Calculated properties

Task: estimate the r2SCAN+rVV10 shifted to the HSE06 gap result for Rb3CsTe2 [P-4m2, #115].
Answer: refractive index at long wavelengths 1.88, electronic permittivity 3.53, refractive index at 589 nm 2.00, birefringence at long wavelengths 0.001, birefringence at 589 nm 0.002 and onset of direct absorption at 1 per μm 2.97 eV